compound & space group & functional & result \\
\hline
cubic Laves phase Co2Y & Fd-3m & r²SCAN & ⟨q_Bader⟩(Y) 1.45 e; ⟨q_Bader⟩(Co) -0.73 e \\
orthorhombic Cu10Ni2La & Fmmm & r²SCAN & ⟨q_Bader⟩(La) 1.53 e; ⟨q_Bader⟩(Ni) -0.24 e; ⟨q_Bader⟩(Cu) -0.11 e \\
triclinic Pd8MgTe2 & P-1 & r²SCAN & ⟨q_Bader⟩(Mg) 1.60 e; ⟨q_Bader⟩(Pd) -0.30 e; ⟨q_Bader⟩(Te) 0.38 e \\
CuF2 & P42/mnm & r2SCAN+U & ⟨q_Bader⟩(Cu) 1.47 e; ⟨q_Bader⟩(F) -0.74 e \\